First-principles data

Compound, System, Functional, Metastable transition level above valence band (0/-1) [eV], Metastable transition level above valence band (-1/-2) [eV]
monoclinic HfO₂, nearest-neighbor Ca(Hf)–N(O) pair, r2SCAN, 1.76, 1.43